Calculated properties

Compound	Symmetry	Case	Method	Remark	Result
amorphous Hf55Si35Al10 oxynitride with 38% N	-	-	r2SCAN+rVV10	a learned potential made the glass	density (d) 6.938 g/cm³; Young's modulus E 144.530 GPa; average cation coordination number 5.109; mean bond distance 1.981 angstrom; formation energy E$_f$ -2.590 eV/atom
trigonal NpTlNaCl$_6$	P$\bar{3}$1c	-	r2SCAN+U	-	magnitude of m$_s$(Np) with SOC 2.74 Bohr magnetons; total spin magnetization with SOC 2.87 μB per formula unit
glassy Si$_{0.36}$Al$_{0.35}$Hf$_{0.29}$O$_x$N$_y$ (N/(N+O) = 0.2)	-	-	r2SCAN+rVV10	a learned potential made the glass	harmonic specific heat at 100 K 0.155 J/(g K); harmonic specific heat at 150 K 0.248 J/(g K); harmonic specific heat at 200 K 0.327 J/(g K); harmonic specific heat at 250 K 0.393 J/(g K); harmonic specific heat at room temperature 0.445 J/(g K); harmonic specific heat at 400 K 0.519 J/(g K)
monoclinic RbMnCmWO$_6$	P2$_1$	-	r2SCAN+U	-	onset of opposite-spin states below the top of the valence band 0.75 eV; onset of opposite-spin states above the bottom of the conduction band 0.12 eV
monoclinic TlC$_3$ON$_3$	C2/c	-	r2SCAN	-	band gap pressure coefficient -143 meV/GPa; calculated volume deformation potential of the band gap a$_V$ 1.77 eV; calculated change in the smallest direct energy gap per unit volumetric strain 1.51 eV; bulk modulus (K) 12.4 GPa
amorphous Si91Ge9 oxide	-	-	r2SCAN+rVV10	a learned potential made the glass	density (d) 2.334 g/cm³; Young's modulus E 65.905 GPa; average cation coordination number 4.000; mean bond distance 1.632 angstrom; formation energy E$_f$ -2.858 eV/atom
Rb4MoS4	P-43m, #215	-	r2SCAN	-	net spin moment 0.22 μB/atom
monoclinic PdY	P2$_1$/m	-	revTPSS	-	near-Fermi-level density of states (DOS, window half-width ≈ 0.4 eV) 0.662 states/eV per atom
triclinic Au$_2$CuPS$_4$	P1	-	r2SCAN	-	bulk modulus 31 GPa
PrV2O6(IO3)	Pbcm	-	r2SCAN	-	principal EFG component V$_{zz}$ at the I site -53.2 ×10²¹ V/m²; EFG asymmetry parameter η at the I site 0.09; I quadrupolar coupling magnitude 885 MHz; highest ν$_{NQR}$(I) 265 MHz
orthorhombic InScMgSe$_3$	Cmcm	-	r2SCAN+rVV10	-	hole mass parallel to the c-axis 0.64 m_e; b-axis hole effective mass 1.4 m_e; effective mass of holes in the a direction 1.8 m_e
α-Al$_2$O$_3$	-	substitutional Sn on the Al site (Sn$_{Al}$)	r2SCAN	-	metastable (1+/0) donor level above the valence band 5.12 eV; metastable (0/1−) acceptor level above the valence band 4.99 eV